{"formula": "C₁₅H₁₂N₂O₂S", "sg": "P2₁, monoclinic", "xc": "r2SCAN+rVV10", "electron density of states mass [m_e]": 10, "effective density of conduction states at 300 K [per cm³]": 8.3e+20, "distance to the next conduction band [eV]": 0.00, "hole mass [m_e]": 47, "hole density of states mass [m_e]": 15, "effective density of valence states at 300 K [per cm³]": 1.5e+21}
{"formula": "Pa-3 ZnSe2(100) on P4/nmm AcOBr(001)", "xc": "r2SCAN+rVV10 with HSE06 band edges", "valence offset (film less substrate) [eV]": 2.07, "conduction offset (film less substrate) [eV]": -1.46}
{"formula": "Ca₄YS₅", "sg": "I4/mmm, tetragonal", "xc": "DFT (r2SCAN)", "elastic constant (C11) [GPa]": 129, "elastic constant (C12) [GPa]": 55.7, "elastic constant (C13) [GPa]": 23.3, "elastic constant (C33) [GPa]": 153, "elastic constant (C44) [GPa]": 37.4, "elastic constant (C66) [GPa]": 68.6}
{"formula": "CaZn₂As₂", "sg": "P3̄m1, trigonal", "case": "ytterbium-for-calcium substitution", "xc": "r2SCAN with HSE06 band edges", "transition level above valence band (+1/0) [eV]": 0.82, "transition level below conduction band (+1/0) [eV]": 0.47}
{"formula": "AgIn₃P₂Te₂", "sg": "P4̄m2, tetragonal", "case": "conduction-band electrons", "xc": "r2SCAN with spin–orbit coupling", "remark": "The undoped crystal's own electrons and holes change the coefficient by 10 μV/K or more up to 10¹⁸ per cm³ at 600 K and up to 10¹⁹ at 900 K, and the second set's often at heavier doping and lower temperature too. Those values hang on the gap, and on giving electrons and holes the same relaxation time. r2SCAN usually makes a gap too narrow. HSE06 gives these bands a gap of 0.60 eV", "Seebeck coefficient at 900 K (doping 1e+18 per cm³) [μV/K]": -123, "Seebeck coefficient at 900 K (doping 1e+19 per cm³) [μV/K]": -140, "Seebeck coefficient at 900 K (doping 1e+20 per cm³) [μV/K]": -111}
{"formula": "KLi₂Bi₃S₆", "sg": "C2/m, monoclinic", "xc": "r2SCAN with spin–orbit coupling", "valence spin splitting [meV]": 0.00, "valence spin splitting coefficient α [eV Å]": 0.00, "conduction spin splitting [meV]": 0.00, "conduction spin splitting coefficient α [eV Å]": 0.00}
{"formula": "CaCu₃O₄", "sg": "P4/mmm, tetragonal", "xc": "r2SCAN+U", "volume [Å³ per atom]": 12.0}
{"formula": "Th2Ta6O19", "sg": "P63/mcm", "xc": "DFT (r2SCAN)", "electron mass (in the ab plane) [m_e]": 2.6, "electron mass (along c) [m_e]": 1.7}
{"formula": "K₂SnAs₂S₆", "sg": "P3̄, trigonal", "xc": "hybrid DFT (HSE06)", "electronic permittivity": 5.33, "refractive index": 2.31, "birefringence": 0.565, "reflectance below the gap": 0.157, "electronic polarisability [Å³ per formula unit]": 39.1}
{"formula": "Rb3MoH7", "sg": "Fmm2", "xc": "DFT (r2SCAN)", "energy above hull [meV/atom]": 33, "cohesive energy [eV/atom]": 2.41, "density [g/cm³]": 3.24}
{"formula": "CsRbZnSn", "sg": "P21/m", "xc": "DFT (r2SCAN)", "bulk over shear modulus": 2.29, "longitudinal sound speed [km/s]": 2.30, "transverse sound speed [km/s]": 1.21, "mean sound speed [km/s]": 1.35, "Debye temperature [K]": 116, "minimum lattice thermal conductivity [W/(m K)]": 0.22}
{"formula": "HBiSe₂O₆", "sg": "Cc, monoclinic", "case": "two-dimensional (2D) nanosheet, 2 layers thick", "xc": "HSE06+D3", "height between the outermost atoms [Å]": 12.42, "mean spacing of the layers [Å]": 7.403}